Computed values

pyrochlore Lu2Ti2O7 in Fd-3m, (100) surface by band alignment in G0W0 (on r2SCAN's bands) (remark: a learned potential puts a cut that couldn't be used 0.24 J/m² lower) -> surface G0W0 ionization potential 7.91 eV, EA (G0W0, most stable surface) 3.34 eV
Cs3Li2AlAs2Te(001) surface in No. 67 by band alignment in G0W0 (on r2SCAN's bands) -> surface G0W0 ionization potential 2.55 eV, EA (G0W0, most stable surface) -0.24 eV